First-principles data

Within PET-OMAD-S (machine-learned potential), KO3PdY (space group Imm2, orthorhombic) is found to have a unit cell volume of 164.2 Å³ and a number of atoms in the cell of 12.
wurtzite beryllium telluride was studied in PBEsol, where its unit cell volume equals 88.12 Å³ and its number of formula units Z equals 2.
CaMg5As4 (space group P-3m1) was studied in r²SCAN, where its unit cell volume (Z = 1) equals 222.2 Å³ and its volume per atom equals 22.22 Å³.
Within r²SCAN, ordered Ga0.75Al0.25As (space group Pm, monoclinic) is found to have a unit cell volume (8 atoms) of 182.3 Å³.
BNiPd (space group Pmn2_1, orthorhombic) was studied in SevenNet-0 (machine-learned potential), where its unit cell volume (Z = 2) equals 67.61 Å³.
Within LDA, Cu3IrMg2 (space group R-3m, rhombohedral) is found to have a unit cell volume (hexagonal axes, Z = 3) of 251.0 Å³ and a volume per atom of 13.94 Å³.
AgPdTi (space group P4/nmm, tetragonal) was studied in r²SCAN, where its unit cell volume equals 97.50 Å³ and its number of formula units Z equals 2.
C6GeSi5 (space group C222, orthorhombic) was studied in PET-OMAD-S (machine-learned potential), where its unit cell volume (24 atoms) equals 254.1 Å³.
Within SevenNet-0 (machine-learned potential), LaNbO4 (space group Cmmm) is found to have a unit cell volume (12 atoms) of 183.5 Å³.
AuBiK2 (space group Cmcm, orthorhombic) was studied in Hartree-Fock, where its unit cell volume (Z = 4) equals 654.3 Å³.
AgSc5Se8 (space group I-4, tetragonal) was studied in HSE06, where its unit cell volume (Z = 2) equals 659.4 Å³.
YRh2B2C (space group I4/mmm) was studied in SevenNet-l3i5 (machine-learned potential), where its unit cell volume (Z = 2) equals 150.0 Å³.
Al7P2As2Sb3 (space group R3m) was studied in PBEsol, where its unit cell volume (hexagonal axes) equals 1041 Å³, its number of atoms in the cell equals 42 and its volume per atom equals 24.78 Å³.
Within HSE06, Ag4PdPt3Rh4 (space group Cm, monoclinic) is found to have a unit cell volume (24 atoms) of 366.8 Å³.
Within PBE+U, Ca3MnO6Sc (space group C2/c, monoclinic) is found to have a unit cell volume of 550.4 Å³ and a number of formula units Z of 4.
Within PBEsol, ordered Si1.5Ge0.5C (space group Imm2, orthorhombic) is found to have a unit cell volume of 155.1 Å³ and a number of atoms in the cell of 12.
Within PET-OMAD-S+D3(BJ) (machine-learned potential), As8Ca5 (space group C2/m, monoclinic) is found to have a unit cell volume (Z = 2) of 608.5 Å³ and a volume per atom of 23.40 Å³.
Within PBEsol, Na2O4SiSr (space group I-42m, tetragonal) is found to have a unit cell volume of 208.5 Å³ and a number of formula units Z of 2.
Within PBEsol, Ga3AsSb2 (space group P63mc) is found to have a unit cell volume of 318.6 Å³, a number of formula units Z of 2 and a volume per atom of 26.55 Å³.
Within PET-MAD-S 1.6 (machine-learned potential), BaMoS3 (space group Pm-3m, cubic) is found to have a unit cell volume of 108.5 Å³ and a number of formula units Z of 1.
Within PBEsol+D3, KLi2Sb (space group Pmmn, orthorhombic) is found to have a unit cell volume of 206.8 Å³, a number of atoms in the cell of 8 and a volume per atom of 25.84 Å³.
Within r²SCAN, Cr2O12Re2Sr3 (space group P-4m2, tetragonal) is found to have a unit cell volume of 229.7 Å³, a number of formula units Z of 1 and a volume per atom of 12.09 Å³.
Within PBEsol, copper(I) hexafluoroantimonate (space group R-3, rhombohedral) is found to have a unit cell volume (hexagonal axes) of 387.0 Å³ and a number of atoms in the cell of 24.
Within r²SCAN, AlSc2N3 (space group P-3m1) is found to have a unit cell volume of 62.34 Å³ and a number of formula units Z of 1.